Computed values

formula	symmetry	theory	result
SrAgBi intermetallic	F4̄3m	HSE	cell volume 368.4 Å³; number of atoms in the cell 12; volume per atom 30.70 Å³
In3AsS3	Cm	r²SCAN	volume of the conventional unit cell (Z = 2) 393.2 Å³; volume per atom 28.09 Å³
Sc₅Al₂N₇ (scandium aluminum nitride)	C2/m	MACE-MPA-0 (machine-learned potential)	cell volume V (Z = 2) 298.5 Å³
Lu₁₅Bi₁₆ZrO₄₈ (lutetium bismuth zirconium oxide)	R3	r²SCAN	cell volume (hexagonal axes, Z = 3) 3658 Å³; volume per atom 15.24 Å³
Sr₃BO₃P	P6₃/mmc	r²SCAN	unit-cell volume 305.6 Å³; number of formula units Z 2; volume per atom 19.10 Å³
GaHg₂CuTeS₃	P1	r²SCAN	unit cell volume 192.7 Å³; number of formula units Z 1
GaAl₂InAs₂Sb₂	Cm	SCAN+rVV10	conventional cell volume 430.7 Å³; number of formula units Z 2
LaVSe₄ (lanthanum vanadium selenide)	I4₁/a	revPBE0	volume of the unit cell 660.3 Å³; number of formula units Z 4
Cu₃AgV₄O₁₂ (copper silver vanadium oxide)	Im3̄	GGA-PBEsol	unit cell volume 376.7 Å³; number of atoms in the cell 40; volume per atom 9.417 Å³
SnCd₄Ge₂SiAs₈	P1	r²SCAN+rVV10	unit cell volume 405.4 Å³; number of formula units Z 1
V₆PtIn intermetallic	Pm3̄	MS-PBEl	unit cell volume 114.7 Å³; number of atoms in the cell 8; volume per atom 14.34 Å³
FeNi₂W intermetallic	P4/mmm	EAM (force field)	volume of the unit cell 47.69 Å³; number of atoms in the cell 4
InB₆N₄P₃	Imm2	GGA-PBEsol	volume of the conventional unit cell 263.2 Å³; number of atoms in the cell 28; volume per atom 9.399 Å³
TlGaSe₂ (thallium gallium selenide)	I4/mcm	r²SCAN	cell volume V 426.8 Å³; number of formula units Z 4
CuTl5	P4/mmm	SevenNet-0 (machine-learned potential)	cell volume (6 atoms) 164.7 Å³; volume per atom 27.45 Å³
ZrNbSb (zirconium niobium antimonide)	I4/mmm	r²SCAN	unit cell volume 254.4 Å³; number of formula units Z 4
Sn3SiO8	P2/m	GGA-PBE	unit-cell volume (12 atoms) 136.6 Å³
InWO₃ (indium tungsten oxide)	C2/c	r²SCAN	unit cell volume (Z = 24) 1638 Å³
CdCl2	P-4m2	SevenNet-l3i5+D3(BJ) (machine-learned potential)	cell volume V (3 atoms) 85.25 Å³
Mg₃HgS₂Te₂	R3m	PET-OMat-S (machine-learned potential)	volume of the unit cell (hexagonal axes) 696.1 Å³; number of formula units Z 3
ZrGe₂O₆	P3̄1m	MACE-MPA-0 (machine-learned potential)	cell volume V (9 atoms) 97.95 Å³
Ta₃Co₂Rh₃ intermetallic	Cmmm	SevenNet-0 (machine-learned potential)	unit cell volume (Z = 2) 234.7 Å³
ordered Zr₀.₅Ti₀.₅Se₁.₅Te₀.₅	P3m1	r²SCAN+rVV10	unit cell volume (6 atoms) 151.7 Å³
Sc₄GeS₂	Cmcm	r²SCAN	volume of the unit cell (Z = 4) 543.8 Å³